First-principles data

According to r2SCAN, strontium aluminum silicide (SrAlSi) [P$\bar{6}$m2, hexagonal] has a volume of the unit cell of 74.58 Å³ and a number of atoms in the cell of 3. At the r2SCAN level, Nb$_4$VIr$_5$ intermetallic [P4/mmm, tetragonal] shows a volume of the conventional unit cell of 154.1 Å³ and a number of formula units Z of 1. According to optB88-vdW, Pd$_3$AgCu$_2$ intermetallic [P$\bar{3}$m1, trigonal] has a conventional cell volume (Z = 1) of 89.24 Å³. According to rev-vdW-DF2, ordered ZrS$_{1.5}$Se$_{0.5}$ [Pm, monoclinic] has a volume of the conventional unit cell (6 atoms) of 139.7 Å³. At the PBEsol level, magnesium selenide (MgSe$_2$) [C2/m, monoclinic] shows a unit cell volume of 145.1 Å³, a number of atoms in the cell of 6 and a volume per atom of 24.18 Å³. At the PBEsol level, PdAgZnIn [F-43m] shows a unit cell volume (Z = 4) of 260.0 Å³. At the r2SCAN level, K(H$_2$SO$_4$)(HSO$_4$) [P2$_1$/c, monoclinic] shows a unit cell volume (Z = 4) of 700.6 Å³. At the rev-vdW-DF2 level, cadmium tin selenide (CdSnSe$_2$) [P4mm, tetragonal] shows a unit-cell volume of 108.6 Å³ and a number of atoms in the cell of 4. At the PBEsol level, CuAuSn intermetallic [I4/mmm, tetragonal] shows a volume of the conventional unit cell of 212.9 Å³ and a number of formula units Z of 4. According to PET-OMAD-S (machine-learned potential), hafnium tantalum platinum silicide (HfTaPt$_2$Si$_2$) [Pmn2$_1$, orthorhombic] has a volume of the unit cell of 183.5 Å³, a number of formula units Z of 2 and a volume per atom of 15.29 Å³. At the MACE-MPA-0 (machine-learned potential) level, zinc copper telluride (ZnCuTe$_2$) [P4/mmm, tetragonal] shows a unit-cell volume of 88.78 Å³, a number of formula units Z of 1 and a volume per atom of 22.20 Å³. According to PBE, body-centered cubic Li has a cell volume V of 40.60 Å³ and a number of atoms in the cell of 2. At the LAK level, argyrodite Li$_6$PS$_5$Cl shows a conventional cell volume of 1069 Å³ and a number of atoms in the cell of 52. At the r2SCAN level, zirconium iridium aluminum carbide (Zr$_{36}$IrAl$_{17}$C$_{18}$) [P$\bar{6}$m2, hexagonal] shows a cell volume V of 1243 Å³ and a number of atoms in the cell of 72. According to r2SCAN, Y$_{12}$InGa$_6$ intermetallic [Im$\bar{3}$, cubic] has a cell volume V (38 atoms) of 1034 Å³. According to HSE06, Sr$_3$Sc$_2$Cu$_2$O$_5$Se$_2$ [I4/mmm, tetragonal] has a cell volume (Z = 2) of 450.3 Å³. At the TPSS level, strontium titanium oxide (SrTiO$_3$) [P4mm, tetragonal] (remark: doubtful) shows a volume of the conventional unit cell of 60.64 Å³, a number of formula units Z of 1 and a volume per atom of 12.13 Å³. At the r2SCAN level, BaB$_2$Se$_6$ [Cmce, orthorhombic] shows a volume of the conventional unit cell of 923.8 Å³ and a number of atoms in the cell of 36. According to PBE, B$_3$AlN$_2$P$_2$ [P3m1, trigonal] has a volume of the conventional unit cell of 83.04 Å³ and a number of formula units Z of 1. At the r2SCAN level, ScIr$_2$Al intermetallic [P4/mmm, tetragonal] shows a conventional cell volume (4 atoms) of 59.84 Å³. According to PET-OMat-S (machine-learned potential), Rb2InAlSe4 [I-42m] has a conventional cell volume of 496.7 Å³, a number of formula units Z of 2 and a volume per atom of 31.04 Å³. According to PBEsol, Mg$_5$ZrTa$_3$ intermetallic [C2/c, monoclinic] has a conventional cell volume of 725.8 Å³, a number of formula units Z of 4 and a volume per atom of 20.16 Å³. According to r²SCAN+rVV10, Ta4TiSSe9 [R3m] has a conventional cell volume (hexagonal axes) of 988.4 Å³ and a number of formula units Z of 3. At the PBE level, ordered Hf$_{0.25}$Zr$_{0.75}$O$_2$ [R$\bar{3}$m, rhombohedral] shows a unit-cell volume (hexagonal axes, 36 atoms) of 399.5 Å³ and a volume per atom of 11.10 Å³. At the r²SCAN+U level, BiFe12O19 [Ama2] shows a unit-cell volume of 1405 Å³ and a number of formula units Z of 4. According to PBEsol, Al3PAs2 [Imm2] has a unit cell volume of 265.3 Å³ and a number of atoms in the cell of 12. At the PBE level, Bi2TiAlO6 [P4/mmm] shows a cell volume (10 atoms) of 117.9 Å³ and a volume per atom of 11.79 Å³. According to SevenNet-0 (machine-learned potential), dysprosium bismuth vanadium oxide (DyBiV$_2$O$_8$) [I$\bar{4}$m2, tetragonal] has a unit-cell volume (Z = 2) of 343.8 Å³. At the SevenNet-0 (machine-learned potential) level, LuPb$_2$ intermetallic [I4/mmm, tetragonal] (remark: doubtful: it relaxed to a cell whose proportions differ from the given one's by over 8%) shows a volume of the conventional unit cell (Z = 2) of 172.0 Å³. At the r²SCAN+rVV10 level, Cu$_2$HgI$_3$Br [Cm, monoclinic] shows a volume of the conventional unit cell (14 atoms) of 430.2 Å³. At the r²SCAN+D3(BJ) level, W2Nb [Cmmm] shows a unit cell volume of 195.5 Å³ and a number of atoms in the cell of 12. At the MACE-MPA-0 (machine-learned potential) level, Sr$_2$As$_2$O$_2$Te$_3$ [C2/m, monoclinic] shows a volume of the conventional unit cell of 476.0 Å³ and a number of atoms in the cell of 18.